Simulation summary

With a dielectric-dependent hybrid+SOC, we obtain for the KNb0.5Sb0.5O3–BaZr0.25Ti0.75O3 heterointerface on KNb0.5Sb0.5O3(001) a hole barrier from KNb0.5Sb0.5O3 into BaZr0.25Ti0.75O3 of -0.263 eV, a calculated bandgap of KNb0.5Sb0.5O3 of 4.527 eV and a calculated bandgap of BaZr0.25Ti0.75O3 of 3.464 eV. With a dielectric-dependent hybrid+SOC, we obtain for the SrSn0.5Ti0.5O3–Sr0.5Pb0.5TiO3 heterointerface on SrTiO3(001) a hole barrier from SrSn0.5Ti0.5O3 into Sr0.5Pb0.5TiO3 of -1.452 eV, a calculated bandgap of SrSn0.5Ti0.5O3 of 5.305 eV and a calculated bandgap of Sr0.5Pb0.5TiO3 of 2.535 eV. With a dielectric-dependent hybrid+SOC, we obtain for the AgNbO3–La0.5Bi0.5ScO3 heterointerface on PbHf0.75Ge0.25O3(001) a hole barrier from AgNbO3 into La0.5Bi0.5ScO3 of 0.0133 eV, a calculated bandgap of AgNbO3 of 2.20 eV and a calculated bandgap of La0.5Bi0.5ScO3 of 3.84 eV. With a dielectric-dependent hybrid+SOC, we obtain for the PbGeO3–CaTiO3 heterointerface on CaTiO3(001) a hole barrier from PbGeO3 into CaTiO3 of 0.846 eV, a calculated bandgap of PbGeO3 of 0.847 eV and a calculated bandgap of CaTiO3 of 3.919 eV. Calculations on the SrSnO3–SrZrO3 heterointerface on SrSnO3(001) with a dielectric-dependent hybrid+SOC yield a hole barrier from SrSnO3 into SrZrO3 of -0.113 eV, a calculated bandgap of SrSnO3 of 4.28 eV and a calculated bandgap of SrZrO3 of 5.89 eV. Calculations on the Si0.09375Ge0.90625–GaAs heterointerface on GaAs(110) with HSE06+SOC yield a hole barrier from Si0.09375Ge0.90625 into GaAs of 0.533 eV, a calculated bandgap of Si0.09375Ge0.90625 of 0.745 eV and a calculated bandgap of GaAs of 1.304 eV. Calculations on the La0.5Y0.5Sc0.25In0.75O3–Ba0.5Ca0.5ZrO3 heterointerface on Ba0.5Ca0.5ZrO3(001) with a dielectric-dependent hybrid+SOC yield a hole barrier from La0.5Y0.5Sc0.25In0.75O3 into Ba0.5Ca0.5ZrO3 of 0.524 eV, a calculated bandgap of La0.5Y0.5Sc0.25In0.75O3 of 5.315 eV and a calculated bandgap of Ba0.5Ca0.5ZrO3 of 5.555 eV. With HSE06+SOC, we obtain for the InAs–In0.625Al0.0625Ga0.3125As0.75Sb0.25 heterointerface on In0.75Al0.25As(001) a hole barrier from InAs into In0.625Al0.0625Ga0.3125As0.75Sb0.25 of -0.199 eV and a calculated bandgap of InAs of 0.316 eV. With HSE06+SOC, we obtain for the Ge–AlAs0.625P0.375 heterointerface on GaAs0.9375P0.0625(110) a hole barrier from Ge into AlAs0.625P0.375 of 1.410 eV, a calculated bandgap of Ge of 0.699 eV and a calculated bandgap of AlAs0.625P0.375 of 1.998 eV. Calculations on GaSb/In0.0625Al0.1875Ga0.75As0.375Sb0.625 on In0.85Ga0.15As(001) with HSE06+SOC yield a hole barrier from GaSb into In0.0625Al0.1875Ga0.75As0.375Sb0.625 of 0.289 eV and a calculated bandgap of GaSb of 0.661 eV. With HSE06+SOC, we obtain for the GaSb–In0.0625Al0.9375P0.1875Sb0.8125 heterointerface on GaSb(110) a hole barrier from GaSb into In0.0625Al0.9375P0.1875Sb0.8125 of 0.551 eV, a calculated bandgap of GaSb of 0.593 eV and a calculated bandgap of In0.0625Al0.9375P0.1875Sb0.8125 of 1.388 eV. With HSE06+SOC, we obtain for the Al0.8125Ga0.1875As0.8125Sb0.1875–MgS heterointerface on GaAs(110) a hole barrier from Al0.8125Ga0.1875As0.8125Sb0.1875 into MgS of 2.75 eV, a calculated bandgap of Al0.8125Ga0.1875As0.8125Sb0.1875 of 1.48 eV and a calculated bandgap of MgS of 4.53 eV. With a dielectric-dependent hybrid+SOC, we obtain for β-AlIn0.5Ga0.5O3/β-Al0.25In0.5Ga1.25O3 on β-AlIn0.5Ga0.5O3(001) (remark: this method failed a lab check: barrier for holes) a hole barrier from β-AlIn0.5Ga0.5O3 into β-Al0.25In0.5Ga1.25O3 of -0.206 eV. Calculations on the Al0.125Ga0.875N–Al0.0625Ga0.9375N heterointerface on GaN(10−10) with HSE06+SOC (remark: this method failed a lab check: barrier for holes) yield a hole barrier from Al0.125Ga0.875N into Al0.0625Ga0.9375N of -0.0314 eV.